Computed values

1. Ba2Sr2Ta3NbO14 in No. 8, (10-1) slab: r²SCAN surface energy γ 1.09 J m-2
2. TaNbW2S8 in No. 25, (010) slab: r2SCAN+D4 surface energy γ 0.17 J m-2
3. kilchoanite (Ca3Si2O7), (100) slab: r²SCAN surface energy γ 2.84 J m-2
4. L12 Cu3Au in Pm-3m, (110) surface, ending in half a plane of Cu over CuAu: r²SCAN surface energy γ 1.54 J m-2
5. NiCu2ZnGa in No. 107, (103) slab, spin polarisation off: r²SCAN surface energy γ 1.54 J m-2
6. ZnTiN2 in Pm, (001) surface: r2SCAN+rVV10 (remark: may be polar) surface energy γ 1.95 J m-2
7. Y3Si2 in No. 148, (0001) slab: r²SCAN surface energy γ 1.00 J m-2
8. WRh2 in Pnma, (010) surface, 4.3 Å film: PET-OMAD-S (machine-learned potential) surface energy γ 2.47 J m-2
9. LaAg2Si2 in No. 139, (100) slab, 6.4 Å thick layer: HSEsol (remark: doubtful: it includes the strain energy of another functional's geometry) surface energy γ 1.51 J m-2
10. KCaBr3 in No. 62, (001) slab, terminated by 2 Br over Br: r2SCAN+rVV10 surface energy γ 0.36 J m-2
11. SnS2O6F2 in No. 14, (001) slab, terminated by O over F: r2SCAN+rVV10 surface energy γ 0.29 J m-2
12. Rh3Pt in P4/mmm, (110) surface, 7.6 Å film: r²SCAN surface energy γ 2.51 J m-2